Simulation summary

r2SCAN+U+rVV10 run on CaCoSi₂O₆ pyroxene finished: mass density = 3.79 g/cc, signed distance to the hull of all other phases (positive above) = -19 meV per atom